Within r2SCAN meta-GGA, DyRhIn5 [P4/mmm] is found to have a mean atoms-in-molecules (AIM) basin volume for Dy of 18.1 Å3, a mean atoms-in-molecules (AIM) basin volume for Rh of 21.3 Å3 and a mean atoms-in-molecules (AIM) basin volume for In of 23.9 Å3.
Within r2SCAN meta-GGA, ScAuGa [Pnma] is found to have a mean atoms-in-molecules (AIM) basin volume for Sc of 11.5 Å3, a mean atoms-in-molecules (AIM) basin volume for Au of 26.8 Å3 and a mean atoms-in-molecules (AIM) basin volume for Ga of 16.6 Å3.
Within r2SCAN+rVV10, TlTmSe2 [R-3m] is found to have a mean atoms-in-molecules (AIM) basin volume for Tl of 30.0 Å3, a mean atoms-in-molecules (AIM) basin volume for Tm of 15.2 Å3 and a mean atoms-in-molecules (AIM) basin volume for Se of 32.7 Å3.
Within r2SCAN meta-GGA, Rh2CrAl [P4/mmm] is found to have a mean atoms-in-molecules (AIM) basin volume for Rh of 19.4 Å3, a mean atoms-in-molecules (AIM) basin volume for Cr of 9.9 Å3 and a mean atoms-in-molecules (AIM) basin volume for Al of 5.6 Å3.
Ni2Ru [C2/m] was studied in r2SCAN meta-GGA, where its mean atoms-in-molecules (AIM) basin volume for Ni equals 10.6 Å3 and its mean atoms-in-molecules (AIM) basin volume for Ru equals 13.7 Å3.
Within r2SCAN meta-GGA, Zr3NiSb7 [Pnma] is found to have a mean atoms-in-molecules (AIM) basin volume for Zr of 15.5 Å3, a mean atoms-in-molecules (AIM) basin volume for Ni of 14.3 Å3 and a mean atoms-in-molecules (AIM) basin volume for Sb of 27.2 Å3.
CoNbTe5 [Cmcm] was studied in r2SCAN+rVV10, where its mean atoms-in-molecules (AIM) basin volume for Co equals 12.0 Å3, its mean atoms-in-molecules (AIM) basin volume for Nb equals 14.6 Å3 and its mean atoms-in-molecules (AIM) basin volume for Te equals 31.1 Å3.
Within r2SCAN meta-GGA, Zr7O11N2 [P1] is found to have a mean atoms-in-molecules (AIM) basin volume for Zr of 10.1 Å3, a mean atoms-in-molecules (AIM) basin volume for O of 12.3 Å3 and a mean atoms-in-molecules (AIM) basin volume for N of 14.4 Å3.
Li2ZnSn2 [I41/amd] was studied in r2SCAN meta-GGA, where its mean atoms-in-molecules (AIM) basin volume for Li equals 3.9 Å3, its mean atoms-in-molecules (AIM) basin volume for Zn equals 21.8 Å3 and its mean atoms-in-molecules (AIM) basin volume for Sn equals 35.9 Å3.
Within r2SCAN+U, BiWO2 [R-3m] is found to have a mean atoms-in-molecules (AIM) basin volume for Bi of 26.8 Å3, a mean atoms-in-molecules (AIM) basin volume for W of 14.6 Å3 and a mean atoms-in-molecules (AIM) basin volume for O of 12.2 Å3.
KIrBeH6 [P312] was studied in r2SCAN meta-GGA, where its mean atoms-in-molecules (AIM) basin volume for K equals 21.9 Å3, its mean atoms-in-molecules (AIM) basin volume for Ir equals 20.9 Å3, its mean atoms-in-molecules (AIM) basin volume for Be equals 2.0 Å3 and its mean atoms-in-molecules (AIM) basin volume for H equals 8.1 Å3.
Zr6VSb2 [P-62m] was studied in r2SCAN meta-GGA, where its mean atoms-in-molecules (AIM) basin volume for Zr equals 18.6 Å3, its mean atoms-in-molecules (AIM) basin volume for V equals 23.2 Å3 and its mean atoms-in-molecules (AIM) basin volume for Sb equals 31.4 Å3.